First-principles data

Crystal & Symmetry & Theory & Result \\
\hline
La3YIn4 & P4/mmm & r2SCAN & unit cell volume (Z = 1) 238.4 Å³ \\
monoclinic TlInTiF$_6$ & Cm & HSE06 & unit cell volume (Z = 2) 327.5 Å³ \\
HgTeWO6 & P-421m & PBE & unit cell volume 274.2 Å³; number of formula units Z 2 \\
ScAsTe & Pnma & r2SCAN+rVV10 & unit cell volume 266.4 Å³; number of atoms in the cell 12 \\
LN-type ZnSnO$_3$ & - & PBEsol & unit cell volume (hexagonal axes, Z = 6) 339.5 Å³ \\
orthorhombic YNiB$_2$ & Amm2 & LDA & unit cell volume (Z = 2) 103.7 Å³; volume per atom 12.96 Å³ \\
tetragonal UCr$_4$C$_4$ & I4/m & SevenNet-l3i5 (machine-learned potential) & unit cell volume 190.8 Å³; number of atoms in the cell 18 \\
tetragonal MnFe$_2$Al & I4/mmm & PET-OMat-S (machine-learned potential) & unit cell volume (Z = 2) 91.73 Å³ \\
MgNiCuSn & F-43m & HSE06 & unit cell volume (Z = 4) 241.4 Å³; volume per atom 15.09 Å³ \\
B2 CoFe & Pm-3m & PBEsol & unit cell volume 22.21 Å³; number of formula units Z 1 \\
tetragonal Ti$_2$TaWN$_2$ & P4mm & PET-OMat-S (machine-learned potential) & unit cell volume 75.16 Å³; number of formula units Z 1; volume per atom 12.53 Å³ \\
orthorhombic Zr$_2$Ta$_3$Os$_3$Ir$_2$ & Immm & PBE & unit cell volume (Z = 2) 345.4 Å³ \\
Fe2N & P-31m & PBEsol & unit cell volume 81.89 Å³; number of atoms in the cell 9 \\
rhombohedral Pb$_4$GeS$_2$Se$_3$ & R-3m & PBEsol & unit cell volume (hexagonal axes, Z = 3) 776.1 Å³ \\
orthorhombic LaLuSe$_3$ & Pnma & SG4 & unit cell volume 525.6 Å³; number of formula units Z 4; volume per atom 26.28 Å³ \\
Si2O(BO3)2 & P-3 & r2SCAN & unit cell volume 138.5 Å³; number of atoms in the cell 11 \\
monoclinic Zn$_3$SO$_2$ & Pm & PBEsol & unit cell volume 167.4 Å³; number of atoms in the cell 12 \\
orthorhombic LiPd$_4$O$_5$ & Pmmm & r2SCAN & unit cell volume 236.8 Å³; number of formula units Z 2; volume per atom 11.84 Å³ \\
monoclinic Y$_4$AgGa$_3$ & P2$_1$/m & r2SCAN & unit cell volume (16 atoms) 386.6 Å³ \\
cubic perovskite CsYbF$_3$ & - & r2SCAN+rVV10 & unit cell volume (5 atoms) 94.90 Å³ \\
HfCd & P4mm & r2SCAN & unit cell volume (Z = 6) 255.8 Å³ \\
monoclinic Sr$_2$SnBr$_8$ & C2/m & revTPSS & unit cell volume (22 atoms) 750.7 Å³; volume per atom 34.12 Å³ \\
rock-salt YS & Fm-3m & PBEsol & unit cell volume (Z = 4) 162.6 Å³ \\
tetragonal Ta$_2$Ti$_2$GeSi & P4mm & PBEsol & unit cell volume (6 atoms) 93.24 Å³ \\